DFT results

crystal & space group & functional & remark & magnetic moment per formula unit [μB] \\
\hline
Pb₃SiO₅ & P2₁ & r2SCAN & - & 0.00 \\
Sr₂IrBiO₆ & P1̄ & PBEsol & not the ground state & 1.15 \\
Mg₃BN & P3̄m1 & PBEsol & - & 0.00 \\
Na₂MnSnI₆ & R3 & rSCAN & other calculations of this phase find no net moment & 5.0 \\
B2 HfRh & - & rev-vdW-DF2 & - & 0.00 \\
TaV2O6 & P42/mnm & r2SCAN+U & - & 3.00 \\
BaHPO₃ & R3m & r2SCAN+rVV10 & - & 0.00 \\
Ge7Te8 & P-3m1 & r2SCAN & - & 0.00 \\
pyrochlore Sc₂Mn₂O₇ & - & r2SCAN & - & 6.00 \\
L21 Co₂VGa & - & r2SCAN0 & - & 1.13 \\
RhSeSO₈ & Cm & HSE06+D3(BJ) & another spin order may be lower & 1.00 \\
La₃Cr₂N₆ & I4/mmm & PBEsol & doubtful & 0.00 \\
BiNbO₄ & R3 & SCAN & - & 0.00 \\
WMn & Pm3̄m & PW91 & not the ground state; doubtful & 0.45 \\
Pt₆Cu₅Sn & Immm & r2SCAN+rVV10 & - & 0.00 \\
NaPd2Tl3 & Cmcm & r2SCAN & - & 0.00 \\
CdVO₃ & Pnma & PBEsol & - & 1.0 \\
Na3Sn2Cl7 & P1 & r2SCAN+rVV10 & - & 0.00 \\
Ba₂MoO₅ & Pnma & r2SCAN & - & 0.00 \\
TiVZn2 & P4/mmm & r2SCAN & - & 0.00 \\
VNi₆Si & P4/mmm & r2SCAN & the magnetic order is undecided & 0.42 \\
K₃Re₂OBr₁₀ & I422 & r2SCAN+rVV10 & - & 0.00 \\
FeNi₁₄Al & Amm2 & r2SCAN & - & 11.92 \\
Mg2BN2Cl & P-6m2 & HSE06 & - & 0.00 \\